r2SCAN meta-GGA predicts that triclinic SmBO3 (at 600 K) has a lattice thermal conductivity κL of 1.8 W/mK, a lattice thermal conductivity κl in the absence of isotopic disorder of 1.8 W/mK, a lattice thermal conductivity κL for 100 nm grains of 1.6 W/mK, a phonon thermal diffusivity Dph of 0.59 mm²/s, an isochoric heat capacity Cv of 3.01 MJ/(m³ K) and a heat-capacity-weighted phonon–phonon linewidth in per cent of frequency of 5.3.
r2SCAN meta-GGA gives monoclinic CuGe2P3 (space group Cc) (at 600 K) an a-axis phonon thermal conductivity κph of 18 W/mK, a b-direction phonon thermal conductivity kph of 16 W/mK and a c-axis phonon thermal conductivity kph of 17 W/mK.
r2SCAN meta-GGA gives wurtzite MgO (space group P63mc) (at 600 K) a lattice thermal conductivity κL of 50 W/mK, a lattice thermal conductivity κl in the absence of isotopic disorder of 52 W/mK, a lattice thermal conductivity κL for 100 nm grains of 36 W/mK, a phonon thermal diffusivity Dph of 16 mm²/s, an isochoric heat capacity Cv of 3.22 MJ/(m³ K) and a heat-capacity-weighted phonon–phonon linewidth in per cent of frequency of 1.2.
r2SCAN meta-GGA gives Ca2WN3 (space group P-1) (at 300 K) a lattice thermal conductivity κL of 3.1 W/mK, a lattice thermal conductivity κl in the absence of isotopic disorder of 3.2 W/mK, a lattice thermal conductivity κL for 100 nm grains of 2.4 W/mK, a phonon thermal diffusivity Dph of 1.5 mm²/s, an isochoric heat capacity Cv of 2.15 MJ/(m³ K) and a heat-capacity-weighted phonon–phonon linewidth in per cent of frequency of 3.3.
r2SCAN meta-GGA predicts that tetragonal AcOCl (space group P4/nmm) (at 300 K) has a lattice thermal conductivity κL of 5.5 W/mK, a lattice thermal conductivity κl in the absence of isotopic disorder of 5.6 W/mK, a lattice thermal conductivity κL for 100 nm grains of 4.1 W/mK, a phonon thermal diffusivity Dph of 3.2 mm²/s, an isochoric heat capacity Cv of 1.73 MJ/(m³ K) and a heat-capacity-weighted phonon–phonon linewidth in per cent of frequency of 1.5.
r2SCAN meta-GGA gives AgPtF6 (space group P-1) (at 300 K) an a-axis phonon thermal conductivity κph of 1.4 W/mK, a b-direction phonon thermal conductivity kph of 2.3 W/mK and a c-axis phonon thermal conductivity kph of 2.2 W/mK.
r2SCAN meta-GGA predicts that CrB-type NbB (at 600 K) (remark: metallic, and in good metals electrons carry most of the heat; by r2SCAN, their part is 76 W/(m K) at 300 K; the lattice part leaves out scattering by electrons, so may be too high) has a lattice thermal conductivity κL of 91 W/mK, a lattice thermal conductivity κl in the absence of isotopic disorder of 92 W/mK, a lattice thermal conductivity κL for 100 nm grains of 35 W/mK, a phonon thermal diffusivity Dph of 27 mm²/s, an isochoric heat capacity Cv of 3.33 MJ/(m³ K) and a heat-capacity-weighted phonon–phonon linewidth in per cent of frequency of 0.53.
r2SCAN meta-GGA predicts that hexagonal Hf2N2Se (space group P6_3/mmc) (at 300 K) has an a-axis phonon thermal conductivity κph of 21 W/mK, a b-direction phonon thermal conductivity kph of 21 W/mK and a c-axis phonon thermal conductivity kph of 9.0 W/mK.